DFT results

r2SCAN run on Rb2TlAsF6 (No. 146) finished: As 4s PDOS per atom integrated over occupied states = 1.6, occupied As 4s band center relative to the valence band maximum = -7.49 eV, As 4p PDOS per atom integrated over occupied states = 1.3, occupied As 4p band center relative to the valence band maximum = -5.18 eV, F 2p PDOS per atom integrated over occupied states = 5.6, occupied F 2p band center relative to the valence band maximum = -3.54 eV